Computed values

* stannite Cu2ZnGeS4 in I-42m, neutral Ge vacancy, Ge-rich: DFT-r2SCAN unrelaxed formation energy 3.93 eV
* NaCl-type TmAs, neutral Tm vacancy (V_Tm), Tm-rich regime: DFT-r2SCAN unrelaxed formation energy 6.75 eV
* CaTa₂O₆ in #62, neutral Ca vacancy (V_Ca), Ca-rich regime: DFT-r2SCAN unrelaxed formation energy 12.11 eV, change of net moment 2 μB
* ScTaO4 in Pnc2, neutral Sc vacancy, Sc-rich: DFT-r2SCAN unrelaxed formation energy 16.24 eV, change of net moment 1 μB